VO2 (space group #61)
functional: r2SCAN
energy of formation: -2.62 eV/atom
expt.: VO2 (monoclinic, P21/c): formation enthalpy -713.8 kJ/mol (298 K)

Ho2SnTe (space group #141)
functional: HSE06
energy of formation: -1.21 eV/atom

MoCo2Ge3 (space group #26)
functional: r2SCAN
energy of formation: -0.03 eV/atom

C16H13BrFN3O2S (space group #2)
functional: r2SCAN+rVV10
energy of formation: -0.11 eV/atom